DFT results

r2SCAN+U run on Al₃VO₆ in P1̄ finished: density ρ = 4.23 g/cc, decomposition energy ΔEd (compound minus competing phases) = 26 meV per atom
r2SCAN run on Nb₂CoSi₂ in Immm finished: density ρ = 7.127 g/cc, mean nearest-neighbour distance = 2.403 angstrom, a = 3.590 angstrom, cell length b = 5.023 angstrom, unit-cell edge length c = 7.776 angstrom, Co-site bond length averaged over the 4 nearest neighbours = 2.230 angstrom
r2SCAN+rVV10 run on ordered CaSe₀.₅S₀.₅ in P4̄m2 finished: density ρ = 2.43 g/cc, decomposition energy ΔEd (compound minus competing phases) = 356 meV per atom, energy of cohesion = 4.61 eV atom⁻¹
r2SCAN run on LiHg₂GaS₄ in Pmn2₁ finished: density ρ = 5.50 g/cc, decomposition energy ΔEd (compound minus competing phases) = 17 meV per atom, energy of cohesion = 2.84 eV atom⁻¹
r2SCAN run on CdAsO₂Cl in P2₁/m finished: density ρ = 4.992 g/cc, mean nearest-neighbour distance = 2.064 angstrom, a = 6.233 angstrom, cell length b = 3.934 angstrom, unit-cell edge length c = 7.128 angstrom, conventional unit-cell parameter β = 104.1 degrees
r2SCAN run on La₇BiP₃S₃ in R3 finished: density ρ = 5.78 g/cc, decomposition energy ΔEd (compound minus competing phases) = 43 meV per atom, energy of cohesion = 5.51 eV atom⁻¹, DOS at the Fermi level = 0.36 per eV per atom
r2SCAN run on Ti₄Fe₄Si₇ in I4/mmm finished: density ρ = 5.24 g/cc, decomposition energy ΔEd (compound minus competing phases) = -13 meV per atom, energy of cohesion = 5.27 eV atom⁻¹, DOS at the Fermi level = 0.46 per eV per atom
r2SCAN run on CaMg5O6 in C2/m finished: density ρ = 3.54 g/cc, decomposition energy ΔEd (compound minus competing phases) = 66 meV per atom, energy of cohesion = 5.25 eV atom⁻¹
r2SCAN+rVV10 run on Be3WN4 in I-42m finished: density ρ = 6.24 g/cc, decomposition energy ΔEd (compound minus competing phases) = 16 meV per atom, energy of cohesion = 5.91 eV atom⁻¹
r2SCAN run on TiNbMn₄ in P6₃mc finished: density ρ = 6.92 g/cc, energy of cohesion = 4.09 eV atom⁻¹, DOS at the Fermi level = 0.78 per eV per atom
r2SCAN run on La₅Rh₂Ga in I4/mcm (remark: elastically unstable) finished: density ρ = 7.23 g/cc
PBEsol run on IrNiP in P4/nmm finished: density ρ = 13.08 g/cc, mean nearest-neighbour distance = 2.252 angstrom, a = 3.505 angstrom, unit-cell edge length c = 5.825 angstrom, avg. 1NN shell distance (Ir site) = 2.246 angstrom
r2SCAN run on VCu₂Al in Fm3̄m finished: density ρ = 6.595 g/cc, mean nearest-neighbour distance = 2.559 angstrom, a = 5.910 angstrom, Cu-site bond length averaged over the 8 nearest neighbours = 2.559 angstrom
r2SCAN+rVV10 run on β-SrGe(PO₄)₂ finished: density ρ = 4.04 g/cc, decomposition energy ΔEd (compound minus competing phases) = -26 meV per atom, energy of cohesion = 5.59 eV atom⁻¹
r2SCAN run on LaZnSbO in P4/nmm finished: density ρ = 6.63 g/cc, decomposition energy ΔEd (compound minus competing phases) = -69 meV per atom, energy of cohesion = 4.63 eV atom⁻¹
r2SCAN+rVV10 run on amorphous (SnO₂)₀.₇₁(WO₃)₀.₁₆(MgO)₀.₁₃ (remark: a learned potential made the glass) finished: density ρ = 6.27 g/cc
r2SCAN run on Ti2CrCu in P4/mmm finished: density ρ = 6.06 g/cc
r2SCAN run on Ba₃Sr₂Ca in Cmmm finished: density ρ = 2.97 g/cc
r2SCAN+rVV10 run on RuSF2 in P3121 finished: density ρ = 5.04 g/cc, decomposition energy ΔEd (compound minus competing phases) = 168 meV per atom, energy of cohesion = 4.21 eV atom⁻¹
r2SCAN run on Zr₆Ti₂Re in R3̄ finished: density ρ = 7.26 g/cc, decomposition energy ΔEd (compound minus competing phases) = 88 meV per atom, energy of cohesion = 5.68 eV atom⁻¹, DOS at the Fermi level = 0.94 per eV per atom
r2SCAN run on MoBe in Pm3̄m finished: density ρ = 7.32 g/cc, decomposition energy ΔEd (compound minus competing phases) = 485 meV per atom, energy of cohesion = 4.48 eV atom⁻¹, DOS at the Fermi level = 0.82 per eV per atom
r2SCAN run on ZrTa₃Re₄ in R3m finished: density ρ = 16.57 g/cc, decomposition energy ΔEd (compound minus competing phases) = 253 meV per atom, energy of cohesion = 7.69 eV atom⁻¹, DOS at the Fermi level = 1.04 per eV per atom
r2SCAN run on Ca₃Ir₂Ge₃ in Cmcm finished: density ρ = 7.14 g/cc
PBEsol run on TiCr5Se6 in P-31m (remark: doubtful) finished: density ρ = 6.329 g/cc, mean nearest-neighbour distance = 2.565 angstrom, a = 6.326 angstrom, unit-cell edge length c = 5.919 angstrom, average distance d_avg from Ti to the 6 nearest atoms = 2.609 angstrom, average distance d_avg from Cr to the 6 nearest atoms = 2.570 angstrom